Simulation summary

At the r²SCAN level, the 99Ru nuclear gamma resonance (NGR) spectrum of monoclinic AcRuO4Cl [No. 12] shows a Ru Mössbauer shift δ (w.r.t. Ru metal) of 0.43 mm/s, a Ru Mössbauer quadrupole coupling constant e²qQ of 0.13 mm/s, an electric field gradient V_zz at Ru of 1.62 ×10²¹ V/m² and a Ru-site field-gradient asymmetry parameter of 0.52.

According to r²SCAN, the 99Ru nuclear gamma resonance (NGR) spectrum of tetragonal Ta6RuRh [No. 139] has a Ru Mössbauer shift δ (w.r.t. Ru metal) of 0.04 mm/s, a Ru Mössbauer quadrupole coupling constant e²qQ of -0.98 mm/s, an electric field gradient V_zz at Ru of -12.6 ×10²¹ V/m² and a Ru-site field-gradient asymmetry parameter of 0.00.

According to r²SCAN, the 99Ru nuclear gamma resonance (NGR) spectrum of tetragonal La2Ni3RuSb4 [No. 115] has a Ru Mössbauer shift δ (w.r.t. Ru metal) of -0.59 mm/s, a Ru Mössbauer quadrupole coupling constant e²qQ of -0.51 mm/s, an electric field gradient V_zz at Ru of -6.55 ×10²¹ V/m² and a Ru-site field-gradient asymmetry parameter of 0.00.

According to r²SCAN, the 99Ru nuclear gamma resonance (NGR) spectrum of cubic FeNiRuGe [No. 216] has a Ru Mössbauer shift δ (w.r.t. Ru metal) of -0.34 mm/s and a Ru Mössbauer quadrupole coupling constant e²qQ of 0.00 mm/s.